* CSiO$_{4}$ in F-43m: DFT (r2SCAN) volume of the conventional unit cell 317.6 Å³, number of atoms in the cell 24, volume per atom 13.24 Å³